Computed values

Compound & Space group & Case & Functional & Remark & Linear specific heat coefficient γ [mJ/(mol K²)] \\
\hline
GeNbSc & No. 129 & (001) surface plane, 7.4 Å thick film & PBEsol+DMFT & - & 7.845 \\
PtRhScSn & No. 119 & - & PBEsol+DMFT & - & 3.060 \\
GeNi$_{6}$Rh$_{8}$Sn & No. 65 & - & PBEsol+DMFT & - & 80.64 \\
CoSi$_{2}$TaZr & No. 119 & - & PBEsol+DMFT & - & 27.655 \\
CoIr$_{4}$Ru$_{4}$ & - & (100) film, thickness t ≈ 8 Å (ordered-cell indices) & PBEsol+DMFT & - & 40.266 \\
AsPRu$_{2}$Y & No. 107 & - & PBEsol+DMFT & - & 5.345 \\
Ag$_{5}$Cu$_{3}$Ti & No. 44 & - & PBEsol+DMFT & - & 28.908 \\
Al$_{6}$Co$_{3}$Ir$_{3}$Ta$_{4}$ & No. 42 & Fmm2 atomic arrangement with 75% mixed pairs & PBEsol+DMFT & - & 53.15 \\
Mo$_{6}$Nb & No. 166 & - & PBEsol+DMFT & - & 9.072 \\
Fe5SnAl4 & P4/mmm & on the lattice of Fe5GaAl4 & PBEsol+DMFT & - & 46.88 \\
Au$_{2}$CoCu$_{2}$In$_{2}$Ni & No. 47 & superlattice period 2 + 2 & PBEsol+DMFT & not the ground state & 16.848 \\
B$_{2}$BaRh$_{2}$ & No. 139 & (101) surface plane, 3.7 Å thick film & PBEsol+DMFT & - & 8.885 \\
Ru4Co4Si3Ge & Pm & - & PBEsol+DMFT & - & 44.68 \\
Ti2C & P-31m & - & PBEsol+DMFT & - & 12.126 \\
Pd2NiSn4 & R-3m & - & PBEsol+DMFT & - & 6.958 \\
Co$_{3}$Ge & No. 221 & - & PBEsol+DMFT & - & 32.712 \\